Simulation summary

Compound; Space group; Case; Method; Remark; Calculated band gap [eV]
BaNaP3O9; P212121, No. 19; at the r²SCAN equilibrium geometry; PBE0; -; 8.22
orthorhombic Bi2SiO5; Cmc21, No. 36; (100) biaxial strain, ε = -1%; HISS; -; 4.73
CoSi64; R-3m; -; r2SCAN; -; 0.34
AgS2O6F2; P-1, No. 2; -; HSE06; -; 2.21
Al4CoU; P-62m, No. 189; ε_[0001] = +3%, uniaxial; PBEsol+SOC; doubtful; 0.00
Rh2AgF11; I4/mcm, No. 140; -; r2SCAN; -; 0.00
TaSc3Ag6LaKO12; P312, No. 149; -; r2SCAN; -; 2.21
IrCa2O4; Cmce, No. 64; under 8 GPa pressure; HSE06; -; 0.00
hexagonal MnLiBO3; -; -; HSE06; -; 4.21
Pd3SrO6; Cmmm, No. 65; -; HSE06; -; 1.07
TlCdAlF6; Imma; -; HSE06; -; 6.02
RbZnH2Se2O6Cl; P2/c, No. 13; -; HSE06; -; 5.90